Compound, Space group, Functional, Result, experimental value
BaTe2O7, Imma, DFT (r2SCAN), magnetic moment per atom 0.00 Bohr magnetons per atom, -
ordered Al0.5Ga0.5F3, R-3, DFT (PBEsol), modulus of rigidity (Hill average) 52.97 GPa; aggregate Young's modulus Y (VRH) 109.7 GPa; maximum zone-centre phonon frequency ω_max of the modelled cell 665.8 cm⁻¹; alloy formation enthalpy from the R-3c parent compounds AlF3 and GaF3 5.671 meV atom⁻¹; longitudinal wave velocity of the polycrystalline aggregate 5.339 km s⁻¹; v_t (polycrystal) 3.705 km s⁻¹, -
Al3Ga2Pt3Si, I-4m2, DFT (r2SCAN), "minimum principal-axis plasma energy ħω_p,min 6.51 eV; solar absorptance α_s (flat surface) 22 %; −Re(ε)/Im(ε) at a wavelength of 532 nm 2.38; reflectance (532 nm) 77 %; T_vis (daylight, 10 nm thick film) 60 %; reflectance difference between polarizations at 532 nm 2 points", -
AgGeBr3, R3c, r2SCAN+rVV10, calculated density 5.04 g/cm³; ΔE vs. competing phases 23 meV atom⁻¹; atomisation energy per atom 2.82 eV per atom, -
SnBaS2, Pmn21, hybrid DFT (HSE06), calculated band gap E_g 1.38 eV, "SnBaS2 (monoclinic, P21/c): band gap = 2.4 eV"
NaBrO3, P213, DFT (PBE), calculated density 3.14 g/cm³; ΔE vs. competing phases 60 meV atom⁻¹; atomisation energy per atom 2.94 eV per atom, density = 3.339 g/cm³
beta-pyrochlore Os2CsO6, -, DFT (PBE), calculated density 7.53 g/cm³; ΔE vs. competing phases -58 meV atom⁻¹; atomisation energy per atom 5.27 eV per atom; total DOS at the Fermi energy 0.31 per eV per atom, -
AgRuTa2, I4/mmm, DFT (PBEsol), electrical resistivity at 300 K 26.5 μΩ cm, -